Computed values

Calculations on rock-salt ZrN with MS2 yield a volume of the unit cell of 95.66 Å³ and a number of atoms in the cell of 8.